First-principles data

Task: estimate the r2SCAN+rVV10 result for AgAl5Se8 (P-42m) (at 600 K).
Answer: median mean free path of heat-carrying phonons 8.3 nm, median vg (heat carriers) 1.7 km s⁻¹ and median phonon lifetime (heat-carrying modes) 4.6 ps

Q: What does r2SCAN give for Sr3GdRhO6 (#167) (at 600 K)?
A: The median mean free path of heat-carrying phonons is 12 nm, the median vg (heat carriers) is 2.9 km s⁻¹ and the median phonon lifetime (heat-carrying modes) is 3.6 ps.

Task: estimate the r2SCAN result for CaCuO2 (#63) (at 300 K).
Answer: median mean free path of heat-carrying phonons 19 nm, median vg (heat carriers) 3.9 km s⁻¹ and median phonon lifetime (heat-carrying modes) 4.9 ps

Task: estimate the r2SCAN+rVV10 result for Ba3Te2S (#164) (at 600 K).
Answer: median mean free path of heat-carrying phonons 11 nm, median vg (heat carriers) 1.6 km s⁻¹ and median phonon lifetime (heat-carrying modes) 6.4 ps

Task: estimate the r2SCAN+rVV10 result for LaGaSe2 (Pm) (at 600 K).
Answer: median mean free path of heat-carrying phonons 14 nm, median vg (heat carriers) 2.3 km s⁻¹ and median phonon lifetime (heat-carrying modes) 5.5 ps

Task: estimate the r2SCAN+rVV10 result for PdSiS3 (#12) (at 300 K).
Answer: median mean free path of heat-carrying phonons 66 nm, median vg (heat carriers) 3.0 km s⁻¹ and median phonon lifetime (heat-carrying modes) 19 ps

Task: estimate the r2SCAN result for CuRhO2 (#194) (at 300 K).
Answer: median mean free path of heat-carrying phonons 130 nm, median vg (heat carriers) 3.4 km s⁻¹ and median phonon lifetime (heat-carrying modes) 39 ps

Task: estimate the r2SCAN+U result for LaMoO4 (Cmcm) (at 300 K).
Answer: median mean free path of heat-carrying phonons 31 nm, median vg (heat carriers) 2.9 km s⁻¹ and median phonon lifetime (heat-carrying modes) 9.8 ps

Task: estimate the r2SCAN+rVV10 result for CaMg5Sb4 (#164) (at 300 K).
Answer: median mean free path of heat-carrying phonons 12 nm, median vg (heat carriers) 2.0 km s⁻¹ and median phonon lifetime (heat-carrying modes) 5.5 ps

Q: What does r2SCAN give for GeRuTe (#14) (at 300 K)?
A: The median mean free path of heat-carrying phonons is 61 nm, the median vg (heat carriers) is 2.7 km s⁻¹ and the median phonon lifetime (heat-carrying modes) is 20 ps.

Task: estimate the r2SCAN result for Tm(SO4)(OH) (#14) (at 600 K).
Answer: median mean free path of heat-carrying phonons 9.4 nm, median vg (heat carriers) 2.3 km s⁻¹ and median phonon lifetime (heat-carrying modes) 3.5 ps

Task: estimate the r2SCAN result for Cu2HfTe2Se (#12) (at 300 K).
Answer: median mean free path of heat-carrying phonons 63 nm, median vg (heat carriers) 1.7 km s⁻¹ and median phonon lifetime (heat-carrying modes) 33 ps